First-principles data

At the vdW-DF2 level, Ca3BiBrCl2 (space group P4/mmm) shows a cell volume of 234.1 Å³ and a number of atoms in the cell of 7. According to r²SCAN, K2SrZrF8 (space group I4/mmm) has a cell volume of 372.0 Å³, a number of formula units Z of 2 and a volume per atom of 15.50 Å³. According to r²SCAN, Y₂CO (space group R3̄m) has a cell volume (hexagonal axes) of 184.0 Å³, a number of atoms in the cell of 12 and a volume per atom of 15.33 Å³. At the PET-MAD-S 1.6 (machine-learned potential) level, In₂GaSbAs₂ (space group Imm2) shows a cell volume of 342.8 Å³ and a number of formula units Z of 2. At the PET-OMAD-S (machine-learned potential) level, ordered MgSe₀.₇₅S₀.₂₅ (space group Pm3̄m) shows a cell volume of 156.2 Å³ and a number of atoms in the cell of 8. According to PET-OMAD-S+D3(BJ) (machine-learned potential), Janus SnSSe (space group P3m1) has a cell volume (3 atoms) of 66.91 Å³. At the mBEEF level, K₂SnH₆ (space group Fm3̄m) shows a cell volume (36 atoms) of 589.5 Å³ and a volume per atom of 16.38 Å³. At the GGA-PBEsol level, Ca₂ScIn₉ (space group I4/mmm) shows a cell volume of 1143 Å³ and a number of atoms in the cell of 48. According to r²SCAN, YPd₂Zn₉ (space group I4₁/amd) has a cell volume (Z = 4) of 743.0 Å³ and a volume per atom of 15.48 Å³. According to r2SCAN+rVV10, C₁₀H₁₁ClCuN₄O (space group P1̄) has a cell volume of 555.0 Å³, a number of atoms in the cell of 56 and a volume per atom of 9.910 Å³. At the GGA-PBE level, FeCoPt2 (space group Pmmm) shows a cell volume (Z = 1) of 52.87 Å³ and a volume per atom of 13.22 Å³. According to r²SCAN, Al₂Cu (space group C2/m) has a cell volume of 171.0 Å³ and a number of atoms in the cell of 12. At the DFT-LDA level, SnSi₅ (space group P3m1) shows a cell volume of 131.6 Å³ and a number of formula units Z of 1. According to MACE-MPA-0 (machine-learned potential), PbSnSTe (space group Cm) has a cell volume of 977.6 Å³ and a number of formula units Z of 8. At the r²SCAN level, YPt₂Au (space group I4̄m2) shows a cell volume of 144.2 Å³ and a number of formula units Z of 2. According to r2SCAN+D3(BJ), Hf₂ZrS₄Te₂ (space group C2/m) has a cell volume (Z = 2) of 468.2 Å³.